Computed values

We ran DFT-r2SCAN on ζ-dimanganese nitride and found that its mean force-constant self-term for Mn is 147 N/m and its mean force-constant self-term for N is 169 N/m.

When Ba5Sb4 (Cmce, No. 64) is calculated with r2SCAN+rVV10, the mean force-constant self-term for Ba is 52 N/m and the mean force-constant self-term for Sb is 63 N/m.

When double perovskite barium indium niobate is calculated with DFT-r2SCAN, the mean force-constant self-term for Ba is 97 N/m, the mean force-constant self-term for In is 272 N/m, the mean force-constant self-term for Nb is 451 N/m and the mean force-constant self-term for O is 167 N/m.

When Cs3NbSe4 (Pnma, No. 62) is calculated with r2SCAN+rVV10, the mean force-constant self-term for Cs is 28 N/m, the mean force-constant self-term for Nb is 362 N/m and the mean force-constant self-term for Se is 102 N/m.

When BaBiF7 (Pa-3, No. 205) is calculated with DFT-r2SCAN, the mean force-constant self-term for Ba is 78 N/m, the mean force-constant self-term for Bi is 601 N/m and the mean force-constant self-term for F is 118 N/m.

When NaNd2RuO6 (P21/c) is calculated with DFT-r2SCAN, the mean force-constant self-term for Na is 101 N/m, the mean force-constant self-term for Nd is 193 N/m, the mean force-constant self-term for Ru is 573 N/m and the mean force-constant self-term for O is 180 N/m.

We ran r2SCAN+rVV10 on B1 caesium hydride and found that its mean force-constant self-term for Cs is 20 N/m and its mean force-constant self-term for H is 18 N/m.

When V2GeC (P6_3/mmc, No. 194) is calculated with DFT-r2SCAN, the mean force-constant self-term for V is 245 N/m, the mean force-constant self-term for Ge is 143 N/m and the mean force-constant self-term for C is 270 N/m.